First-principles data

formula	functional	interface energy E_int [J m-2]
ZnO(0001) covered by RhGe	DFT-r2SCAN	1.51
β-Ga2O3(-201) covered by VPt	DFT-r2SCAN	1.03
Sc5Sn3 on SiGe(001)	DFT-r2SCAN	-0.13
GaAs(110) covered by Gd	DFT-r2SCAN	-3.02
GaAs(001) covered by CaSi	DFT-r2SCAN	-0.49
ErSi on Si(111), with segregated Te	DFT-r2SCAN	0.92
ZnO(0001) covered by PtSn	DFT-r2SCAN	1.31
β-Ga2O3(100) covered by LaPt5	DFT-r2SCAN	0.56
4H-SiC(000-1) covered by ReB2	DFT-r2SCAN	2.03
CdTe(001) covered by ScPd2Ga	DFT-r2SCAN	0.31
InGaAs2(110) covered by YPt3	DFT-r2SCAN	0.21
Mo5Si3 on Si(111), with segregated Bi	DFT-r2SCAN	1.46
Ge(001) covered by Y3Au2	DFT-r2SCAN	-1.15
N-terminated diamond(110) covered by Mo3Ga	DFT-r2SCAN	6.22
Si(110) covered by YSi, with segregated P	DFT-r2SCAN	0.60
H-terminated diamond(001) covered by La2Ni3	DFT-r2SCAN	1.10
HfW2 on BAs(001)	DFT-r2SCAN	0.97
GaN(000-1) covered by Ti2N	DFT-r2SCAN	-0.35
ZnSe(001) covered by RhPb	DFT-r2SCAN	0.67
4H-SiC(0001) covered by PtGe	DFT-r2SCAN	1.25
Ge(001) covered by Ni3Si	DFT-r2SCAN	1.03
AlGaN2(10-10) covered by V	DFT-r2SCAN	0.51
Si(111) covered by LuSi, with segregated S	DFT-r2SCAN	0.27
ScCu2Ga on BAs(110)	DFT-r2SCAN	0.29
6H-SiC(000-1) covered by YCu2	DFT-r2SCAN	1.20
GaN(10-10) covered by LaRh2	DFT-r2SCAN	0.97
4H-SiC(000-1) covered by FeB4	DFT-r2SCAN	1.26
Ag3In on GaAs(110)	DFT-r2SCAN	0.74
AlGaN2(000-1) covered by V3Ge	DFT-r2SCAN	0.67
CdZnTe2(110) covered by Ni	DFT-r2SCAN	1.32
Pd5B2 on Ge(110)	DFT-r2SCAN	0.25
Pb on AlAs(110)	DFT-r2SCAN	0.78